DFT results

With r2SCAN+rVV10, we obtain for In7GdSe20 (20-1) (P21, #4) a surface energy of 0.14 J/m2. Calculations on Ba5Ge3 (102) (I4/mcm, #140) with r2SCAN meta-GGA yield a surface energy of 0.51 J/m2. With r2SCAN meta-GGA, we obtain for V2NbS (100) (Cmcm, #63) (outermost layer V2NbS, subsurface V2NbS) a surface energy of 2.35 J/m2. With r2SCAN meta-GGA, we obtain for β-molybdic anhydride (110) (P21/c, #14) (outermost layer 2 O, subsurface Mo2O3) a surface energy of 0.28 J/m2.